Calculations on monoclinic S1 Se6 Te1 Zr4 (Pm, No. 6) with r2SCAN+D3(BJ) yield a mean nearest-neighbour (NN) distance of zirconium for a coordination number of 6 of 2.701 Å.
With r2SCAN meta-GGA, we obtain for α-AgGaO$_{2}$ (at 600 kelvin) a κ$_{L}$ along a of 8.9 W/mK, a lattice contribution to the b-axis thermal conductivity of 8.9 W/mK and a lattice part of the thermal conductivity along c of 12 W/mK.